With HSE06 hybrid DFT, we obtain for tetragonal Sm4Si2O7S3 (No. 141) (remark: 4f levels left out) a theoretical smallest direct gap of 3.61 eV.

With r2SCAN meta-GGA, we obtain for monoclinic CaLaO2(O2) (No. 8) a vibrational free energy at 50 K of 53 meV atom⁻¹, a vibrational free energy at 100 K of 51 meV atom⁻¹, a vibrational free energy at 200 K of 38 meV atom⁻¹, a vibrational free energy at 298 K of 16 meV atom⁻¹, a vibrational free energy at 600 K of -91 meV atom⁻¹ and a vibrational free energy at 1000 K of -288 meV atom⁻¹.